Simulation summary

formula  symmetry  theory  result
Al2 O6 Sr1 Zr1  P4/mmm, no. 123  MACE-MPA-0 (machine-learned potential)  volume of the conventional unit cell (Z = 1) 103.2 Å³; volume per atom 10.32 Å³
Hf1 Ir1 Sn1  F-43m, no. 216  SCAN  volume of the conventional unit cell (12 atoms) 246.4 Å³
BAl2P2As  P3m1  GGA-PBEsol  conventional cell volume 218.3 Å³; number of formula units Z 2; volume per atom 18.19 Å³
B8 beryllium telluride  -  SCAN  volume of the conventional unit cell (Z = 2) 76.38 Å³; volume per atom 19.10 Å³